Calculated properties

[r2SCAN meta-GGA] GePtU (Pnma): energy liberated by reaction with solid H2O = 2.00 eV per molecule